Compound & Symmetry & Functional & Volume per atom [A^3/atom] \\
\hline
tetragonal TiFePtNi & P4mm, #99 & MACE-MPA-0 (machine-learned potential) & 13.7 \\